DFT results

We ran r²SCAN on Er2Ni2In (space group P4/mbm, #127) (remark: metallic, and in good metals electrons carry most of the heat) and found that its B/G is 2.23, its longitudinal speed of sound is 3.89 km s⁻¹, its transverse sound velocity is 2.06 km s⁻¹, its average sound speed v_avg is 2.30 km s⁻¹, its Debye characteristic temperature is 257 K and its theoretical minimum κL is 0.62 W m-1 K-1.